DFT results

When SrAl<sub>8</sub> [I4/mmm, tetragonal] is calculated with DFT (r2SCAN), the worst-axis ρ<sub>0λ</sub> is 11.9 ×10⁻¹⁶ Ω m².

We ran DFT (r2SCAN) on HfTi2Co4As4 [Pm] and found that its worst-axis ρ<sub>0λ</sub> is 103 ×10⁻¹⁶ Ω m².